DFT results

HSE06 gives CaPb$_{2}$SnTe$_{4}$ (P2/m) (uniaxially strained by +2.4% along [001]) a lattice constant a of 7.833 Å, a lattice constant b of 4.537 Å, a lattice constant c of 8.103 Å, a density of 6.629 g/cm³, a mean distance to the nearest neighbour of 3.213 Å and a shortest distance from Pb to its first shell of neighbours of 3.264 Å.
r²SCAN+U gives CsFeCl$_{3}$·2H$_{2}$O (Pcca) an energy above hull of 0.0 meV/atom and a density of 2.96 g/cm³.
r2SCAN gives Mg$_{2}$HfAsO$_{6}$ (R3) a volume of 11 Å³/atom.
r²SCAN with HSE06 band edges predicts that Al on Mg's site in Mg2TaN3 (C2/m) (site 2d at 0 0.5 0.5, in the growth that favours it most) has a formation energy with Fermi level in mid gap of 0.03 eV.
r2SCAN predicts that Li$_{2}$UV$_{2}$S$_{6}$ (C2/m) has an electron density of states mass of 5.1 m_e, an effective density of conduction states at 300 K of 2.9e+20 per cm³, a distance to the next conduction band of its spin of 0.44 eV, a hole mass of 3.1 m_e, a hole density of states mass of 4.4 m_e and an effective density of valence states at 300 K of 2.3e+20 per cm³.
the RPA on the rivals' mixture (on r²SCAN's orbitals) gives YCCl (C2/m) an energy above the rivals' mixture by the RPA of 55 meV per atom.
r2SCAN gives the (11-24) surface of GdZnGa (P63/mmc) a surface energy of 1.3 J/m2.
PET-MAD-S 1.6 (machine-learned potential) predicts that Ga$_{2}$AlN$_{2}$P (P3m1) has a lowest optical phonon at the zone centre (negative if imaginary) of 59.37 cm⁻¹.
PET-OMAD-S+D3(BJ) (machine-learned potential) gives HfPt$_{3}$S$_{3}$Se$_{5}$ (Pm) (remark: doubtful: it relaxed to a cell whose proportions differ from the given one's by over 8%) a formation energy of -0.6 eV/atom.
r2SCAN gives Ba2Zr3O8 (C2/m) (at 600 K) a median free path (heat carriers) of 21 nm, a median speed (heat carriers) of 2.7 km/s and a median lifetime (heat carriers) of 6.8 ps.
r2SCAN predicts that InGaO$_{2}$ (Pbca) has a formation energy of -1.5 eV/atom.
r²SCAN+U predicts that K2MnFeCl6 (I4/m) has an energy above hull of 19 meV/atom and a density of 2.72 g/cm³.